Simulation summary

AuNiBi2 in P-3m1, neutral Bi vacancy, 36-atom cell | r2SCAN (remark: doubtful) | density of states within about 0.4 eV of the Fermi energy: 0.491 states/eV per atom